Crystal & Symmetry & Case & Functional & Remark & Result \\
\hline
NbVO$_5$ & Cc & +2% [010] uniaxial strain & r2SCAN & - & longest O–neighbour distance in the first coordination sphere 2.167 Å; average strain perpendicular to the loading direction -0.520 % \\
NaMgFeF6 & P321 & - & r2SCAN+U & - & VB effective density of states at 300 K 1.9e+21 per cm³; spacing between the uppermost valence band and the next one of like spin 0.00 eV; energy separation between the spin-up and spin-down valence-band maxima 0.83 eV \\
scheelite LuNbO4 & I41/a & Nb on Lu's site & r2SCAN with HSE06 band edges & further charges may be stable & ZPL (h⁺ capture at q = +1) 3.42 eV; Franck–Condon shift for hole capture at charge +1 0.82 eV; mean energy of the phonons coupled to hole capture by a centre of charge +1 78 meV; Huang–Rhys factor (lower bound) for hole capture in the +1 charge state 10.5; classical barrier for nonradiative hole capture in charge state +1 2.08 eV; peak emission energy E$_{em}$ for hole capture at charge +1 (if radiative) 2.60 eV \\
Ba2LuBiO6 & R-3 & - & r2SCAN & - & ΔE$_{hull}$ 0.0 meV atom⁻¹; E$_{coh}$ 5.45 eV atom⁻¹; calculated density 8.09 g/cc; spin-orbit-corrected formation energy per atom -2.629 eV atom⁻¹ \\
EuGa$_2$Se$_4$ & Fddd & - & HSE06 & - & calculated E$_g$^dir 2.29 eV \\
Ba$_3$Ag$_3$Sn$_8$ & C2/m & 119Sn Mössbauer spectrum & r2SCAN & - & ⟨δ⟩ relative to CaSnO$_3$ or SnO$_2$ 2.40 mm/s \\
La$_2$ThB$_6$C$_3$ & R$\bar{3}$m & - & r2SCAN & - & bulk modulus 157 GPa \\
ScPd6Pb & P4/mmm & - & r2SCAN & - & DOS(E$_F$) (with SOC) 0.32 per eV per atom \\